DFT results

At the HSE06+D3 level, monoclinic Ga₂Te₂BrI (#8) (remark: without LO-TO splitting) shows a highest optical phonon frequency at Γ of 294 1/cm. At the HSE06 level, tetragonal YAg₂GaS₄ (#82) (in the ScAg₂GaS₄ lattice) (remark: without LO-TO splitting) shows a highest optical phonon frequency at Γ of 366 1/cm. According to r2SCAN, cubic VIrGe (#216) (remark: without LO-TO splitting) has a highest optical phonon frequency at Γ of 235 1/cm. According to r2SCAN, Sc3RuAg2 (P4/mmm) (+1% uniaxial strain along [001]) (remark: without LO-TO splitting) has a highest optical phonon frequency at Γ of 289 1/cm. At the r2SCAN level, monoclinic CaNb₂O(P₄O₁₃)(P₂O₇) (#12) (remark: without LO-TO splitting) shows a highest optical phonon frequency at Γ of 1324 1/cm. At the r2SCAN level, tetragonal Ag₂BeSiS₄ (#82) (remark: without LO-TO splitting) shows a highest optical phonon frequency at Γ of 522 1/cm. According to r2SCAN, tetragonal LaAg₂Si₂ (#139) (remark: without LO-TO splitting) has a highest optical phonon frequency at Γ of 430 1/cm. According to r2SCAN, rhombohedral ordered CdSe₀.₈Te₀.₂ (#160) (remark: without LO-TO splitting) has a highest optical phonon frequency at Γ of 196 1/cm.